Simulation summary

CoGa2O4 in Imma
functional: BLYP
spin moment of Co: 2.46 μB